formula & symmetry & case & functional & density of states within about 0.4 eV of the Fermi energy [states/eV per atom] & spin polarization near E$_{F}$ [%] & largest on-site spin moment [μB] \\
\hline
Pt$_{3}$Ni$_{5}$ & R3m & moments aligned ferromagnetically & GGA-PBEsol & 1.496 & -53.52 & 0.768 \\